I-42d AgInS2(110) on P63/mmc WS2(0001); r2SCAN+rVV10 with HSE06 band edges; valence offset (film less substrate): -0.78 eV; conduction offset (film less substrate): -0.83 eV
I-42d AgInSe2(101) on I4/mmm Ba2ZnN2(110); r2SCAN+rVV10 with HSE06 band edges; valence offset (film less substrate): -0.0529 eV; conduction offset (film less substrate): -0.354 eV
P42/nmc ZrO2(100) on Ama2 Sr2SnS4(010), fit 3; r2SCAN+rVV10 with HSE06 band edges; valence offset (film less substrate): -0.995 eV; conduction offset (film less substrate): 1.11 eV
R3m InSe(0001) on P-3m1 La2O3(0001); r2SCAN+rVV10 with HSE06 band edges; valence offset (film less substrate): 0.56 eV; conduction offset (film less substrate): -3.59 eV
YScO<sub>3</sub> (001)/Ag<sub>2</sub>SO<sub>4</sub> (011) interface; r2SCAN+rVV10 with HSE06 band edges; valence offset (film less substrate): 0.832 eV; conduction offset (film less substrate): 3.97 eV
Cu<sub>2</sub>ZnGeTe<sub>4</sub> (001)/orthorhombic SrZrO<sub>3</sub> (101) interface; r2SCAN+rVV10 with HSE06 band edges; valence offset (film less substrate): 2.54 eV; conduction offset (film less substrate): -2.37 eV
P-4m2 InGaAs2(100) [zincblende (110)] on C2/m AlWO4(20-1); r2SCAN+rVV10 with HSE06 band edges; valence offset (film less substrate): 1.99 eV; conduction offset (film less substrate): 0.221 eV
Fm-3m K2PtCl6(111) on P-3m1 La2O3(0001); r2SCAN+rVV10 with HSE06 band edges; valence offset (film less substrate): -1.51 eV; conduction offset (film less substrate): -3.85 eV